Calculated properties

KTlO2 (R-3m)
functional: HSE06
unit cell volume (hexagonal axes, Z = 3): 187.4 Å³

PbHf5C3Ge3 (P3m1)
functional: PET-MAD-S 1.6 (machine-learned potential)
unit cell volume (Z = 1): 244.3 Å³

Tl2TiBr6 (C2/m)
functional: PBEsol
unit-cell volume (Z = 2): 530.4 Å³
volume per atom: 29.47 Å³

HfAgSi2 (P4/nmm)
functional: PBEsol
cell volume V (Z = 2): 129.9 Å³

Mo4Co2CuNi (Pmm2)
functional: r²SCAN
cell volume: 206.5 Å³
number of atoms in the cell: 16

WGeSi (Cmmm)
functional: PBE
unit cell volume (12 atoms): 174.7 Å³
volume per atom: 14.56 Å³

HfPtCuIn (F-43m)
functional: WC
cell volume (16 atoms): 268.3 Å³

Ba3Sr3Sn2O2 (R-3m)
functional: vdW-DF2
unit cell volume (hexagonal axes): 967.0 Å³
number of atoms in the cell: 30

CsRb3Se12 (P1)
functional: PBEsol
remark: doubtful: it relaxed to a cell whose proportions differ from the given one's by over 8%
volume of the unit cell: 506.8 Å³
number of formula units Z: 1

BaSrAu2P2 (P-3m1)
functional: PBEsol
cell volume: 141.5 Å³
number of formula units Z: 1
volume per atom: 23.58 Å³

Nb3C2 (P-3m1)
functional: r²SCAN
volume of the conventional unit cell: 65.40 Å³
number of atoms in the cell: 5
volume per atom: 13.08 Å³

TaNbO5 (P21/m)
functional: PBE
unit-cell volume: 197.5 Å³
number of atoms in the cell: 14
volume per atom: 14.11 Å³